YB4 (space group P4/mbm) | BEEF-vdW | density of states within about 0.4 eV of the Fermi level 0.118 states/eV per atom
SnHg$_{2}$Cu$_{4}$GeO$_{8}$ (space group #38) | WC | density of states within about 0.4 eV of the Fermi level 0.419 states/eV per atom
ZnAg$_{2}$Au (space group #12) | DFT (LDA) | density of states within about 0.4 eV of the Fermi level 0.274 states/eV per atom
Mg2La3Ga9 (space group C2/m), neutral La-on-Ga antisite (12-fold site), 28-atom cell | DFT-r2SCAN | density of states within about 0.4 eV of the Fermi level 0.419 states/eV per atom
Sc$_{2}$NO (space group #166), neutral interstitial B atom, 28 atoms per supercell | DFT (LDA) | density of states within about 0.4 eV of the Fermi level 0.216 states/eV per atom
LaPt3B (space group P4mm), Au substituting for Pt (9-fold site), 16.7% Au | DFT-r2SCAN | density of states within about 0.4 eV of the Fermi level 0.394 states/eV per atom
LaNiP (space group P63/mmc) | DFT (LDA) | density of states within about 0.4 eV of the Fermi level 0.612 states/eV per atom
Hf$_{5}$Ge$_{3}$N (space group #193), neutral missing Ge atom, 36 atoms per supercell | DFT-HSE06 | density of states within about 0.4 eV of the Fermi level 0.356 states/eV per atom
SnIn$_{3}$Ag$_{12}$ (space group #69), neutral missing Ag atom (next to 8 Ag and 4 In), 32 atoms per supercell | DFT-r2SCAN | density of states within about 0.4 eV of the Fermi level 0.325 states/eV per atom
GaAlCo$_{2}$Ta$_{8}$ (space group #89), -2% isotropic strain within the (001) plane | DFT-PBEsol | density of states within about 0.4 eV of the Fermi level 0.777 states/eV per atom | energy relative to the unstrained cell 17.54 meV/atom | mean in-plane stress, positive in tension -8.911 GPa
SnC (space group R-3m) | DFT-PBEsol | density of states within about 0.4 eV of the Fermi level 0.143 states/eV per atom
Y$_{3}$MgBa$_{3}$Se$_{8}$ (space group #166) | DFT-HSE06 | density of states within about 0.4 eV of the Fermi level 0.202 states/eV per atom